DFT results

crystal & symmetry & case & theory & remark & result \\
\hline
TaVGe$_4$ & C2/m & - & PET-OMAD-S (machine-learned potential) & - & atomic volume 15.1 Å^3/atom \\
C$_5$H$_4$N$_2$O$_7$U & P2$_1$/c & - & r²SCAN+rVV10 & - & C$_{44}$ 27.7 GPa; C$_{55}$ 23.6 GPa; C$_{66}$ 15.5 GPa; C$_{15}$ -17.2 GPa; C$_{25}$ -14.3 GPa; C$_{35}$ -12.2 GPa \\
AlPtFeMn & F$\bar{4}$3m & - & r²SCAN+SOC & - & m$_{orb}$(Mn) for M ∥ a 0.017 Bohr magnetons; m$_{orb}$(Fe) for M ∥ a 0.043 Bohr magnetons; m$_{orb}$(Pt) for M ∥ a 0.029 Bohr magnetons; m$_{orb}$(Al) for M ∥ a 0.003 Bohr magnetons \\
Mg2Al4Si5O18 & Cccm & Al on Si's site, site 4a at 0 0 0.25 & DD-RSH-CAM & further charges may be stable & ε(0/−1) − E$_v$ 3.60 eV; E$_c$ − ε(0/−1) 6.29 eV \\
ThTi2O6 & C2/m & - & r²SCAN & - & EFG tensor eigenvalue V$_{zz}$ for Th 44.6 ×10²¹ V/m²; asymmetry parameter η of the Th EFG tensor 0.92; magnitude of the Th quadrupole coupling constant 3351 MHz; highest ν$_{NQR}$(Th) 898 MHz; EFG tensor eigenvalue V$_{zz}$ for Ti 1.83 ×10²¹ V/m²; asymmetry parameter η of the Ti EFG tensor 0.63 \\
RhBi2 & P21/c & holes & HSE06+SOC & - & (S²σ/τ)_max at T = 600 K subject to abs(S) ≥ 100 μV/K 47 ×10¹⁰ W/(m K² s) \\
Ru$_2$PrSi$_2$ & I4/mmm & - & r²SCAN & - & density ρ 7.57 g/cm3; ΔE vs. competing phases -176 meV atom⁻¹; density of states at the Fermi level 0.41 per eV per atom \\
Ta$_2$CoMg$_2$O$_8$ & C2/c & - & HSE06 & - & largest absolute integrated magnetization in any Co atomic sphere 2.63 Bohr magnetons \\
NaRbS & P4/nmm & (100) surface, film 4.7 angstroms in thickness & HSE06 & - & surface IP 3.11 eV \\
TiZr$_2$HfSi$_6$Se$_2$ & P4mm & - & r²SCAN & - & net spin moment 0.00 Bohr magnetons per atom \\
ordered Hf$_{0.5}$Zr$_{0.5}$O$_2$ & Pc & Y–Al complex ($\mathrm{Y_{Hf}}$–$\mathrm{Al_{Hf}}$), ordered mixed crystal & PBE0 & the host may rearrange around Al_Hf–Y_Hf(0) & ε(0/−2) − E$_v$ 1.88 eV \\
ZnPt$_2$Co & Cmmm & - & r²SCAN & - & abs(m$_{spin}$) on Co (SOC) 2.16 Bohr magnetons \\